Computed values

LaHfF7 (P21/m) by r2SCAN -> magnetic moment 0.00 μB per atom
Zr5F16 (P4/nnc) by r2SCAN (remark: without LO-TO splitting) -> top zone-centre optical mode 574 cm-1
CeTh (P4/nmm) by r2SCAN -> K0 19 GPa
hexagonal lanthanum trichloride (P63/m) by PET-OMAD-S (machine-learned potential) -> K0 25 GPa [expt.: bulk modulus = 30.1 GPa]
Ti3AlGe (Pm-3m) by PET-OMAD-S (machine-learned potential) -> wavenumber of the lowest-lying optical phonon at the Brillouin zone centre (negative if imaginary) -106.6 cm-1
(11-20) AlHfN2F surface (P-6m2), 11.6 Å film by PBE -> computed energy band gap 0.59 eV
antimony orthophosphate (P21/m) by rev-vdW-DF2 -> heat of formation -1.96 eV/atom
TmRh3B2 (P6/mmm) by r²SCAN, Reuss's bound at 300 K -> Reuss bulk modulus KR at 300 K (r2SCAN) 220.2 GPa
zinc-blende boron monophosphide (F-43m), -1.5% biaxial strain in the (001) plane by GW (G0W0 from PBE) -> computed energy band gap 1.71 eV [expt.: unstrained BP (F-43m): band gap = 2.0 eV (298 K)]
RbTi2F7 (P4/mmm) by r²SCAN+U -> heat of formation -3.57 eV/atom
Mn3RuN (P-4m2) by PBE -> magnetic moment 0.00 μB per atom
cesium bromodichloride (R-3m) by r²SCAN+rVV10 -> lowest optical phonon frequency 68 cm-1, highest zone-centre vibrational frequency including the LO shift 312 cm-1, combined spectral width of the hyperbolic regions 120 cm-1, frequency of the softest polar mode 68 cm-1